Simulation summary

Task: estimate the r2SCAN result for SrNbF6 [R-3m].
Answer: nearest-neighbour bond length d(Nb–F) 1.98 Å and nearest-neighbour bond length d(Sr–F) 2.41 Å

Task: estimate the r2SCAN+rVV10 result for InCeBa₂Se₅ [Cmc2₁].
Answer: nearest-neighbour bond length d(In–Se) 2.53 Å, nearest-neighbour bond length d(Ce–Se) 2.87 Å and nearest-neighbour bond length d(Ba–Se) 3.28 Å

Task: estimate the r2SCAN result for ZrSc₅As₆ [C2/m].
Answer: nearest-neighbour bond length d(Sc–As) 2.73 Å and nearest-neighbour bond length d(Zr–As) 2.73 Å

Q: What does r2SCAN give for hexagonal Ni₁₇Y₂?
A: The shortest Ni–Ni distance is 2.32 Å and the nearest-neighbour bond length d(Y–Ni) is 2.80 Å.

Task: estimate the r2SCAN+U+rVV10 result for VMgCl₄ [P2/m].
Answer: nearest-neighbour bond length d(Mg–Cl) 2.49 Å and nearest-neighbour bond length d(V–Cl) 2.50 Å

Q: What does r2SCAN+rVV10 give for BiZnSr₂N [P2₁/m]?
A: The nearest-neighbour bond length d(Zn–N) is 1.89 Å, the nearest-neighbour bond length d(Sr–N) is 2.46 Å and the nearest-neighbour bond length d(Zn–Bi) is 2.67 Å.

Task: estimate the r2SCAN result for Pt₂Y₂Ge [C2/c].
Answer: nearest-neighbour bond length d(Pt–Ge) 2.61 Å and nearest-neighbour bond length d(Y–Pt) 2.99 Å

Task: estimate the r2SCAN result for Zn₅AgPd₄ [P4/mmm].
Answer: nearest-neighbour bond length d(Pd–Zn) 2.63 Å and nearest-neighbour bond length d(Ag–Zn) 2.78 Å

Q: What does r2SCAN give for Ru₃MoTi₄ [P4/mmm]?
A: The nearest-neighbour bond length d(Ti–Ru) is 2.65 Å and the nearest-neighbour bond length d(Ti–Mo) is 2.71 Å.

Q: What does r2SCAN give for WLaN₃ [Ama2]?
A: The nearest-neighbour bond length d(W–N) is 1.81 Å and the nearest-neighbour bond length d(La–N) is 2.45 Å.

Q: What does r2SCAN give for Nb₁₀NaO₁₈ [P2₁/c]?
A: The nearest-neighbour bond length d(Nb–O) is 1.94 Å and the nearest-neighbour bond length d(Na–O) is 2.73 Å.

Q: What does r2SCAN give for Pt₂MgP [Pnma]?
A: The nearest-neighbour bond length d(Pt–P) is 2.32 Å and the nearest-neighbour bond length d(Mg–Pt) is 2.78 Å.